Calculated properties

According to DFT-r2SCAN, CaTe₂O₇ (P2₁2₁2₁) has a total spin moment of 0.00 μB per formula unit.

According to DFT-PBEsol, Th₃Y₄KAs₆Te₂ (R3̄m) has a magnetic moment of 0.00 μB/formula unit.

According to DFT-r2SCAN, Ni₆Zn₂Li₈O₁₅ (I4/mmm) has a total magnetic moment of 0.00 μB/formula unit.

At the vdW-DF3-opt2 level, Zr₄PSBr₄ (Pm) shows a total magnetic moment of 0.00 μB per formula unit.

At the HISS level, CoAu₇ (Fm3̄m) (remark: not the ground state) shows a total magnetic moment per formula unit of 2.03 Bohr magnetons.

According to HSEsol, ThCd₈Cu₁₆Si₇Te₃₂ (P4̄2m) has a total magnetic moment per formula unit of 0.00 Bohr magnetons.

According to DFT-r2SCAN, Bi₃La₄Te (I4/mmm) has a total spin moment of 0.00 μB/formula unit.

At the rev-vdW-DF2 level, ZrSe₅ (Cmcm) shows a net magnetic moment of 0.00 μB/formula unit.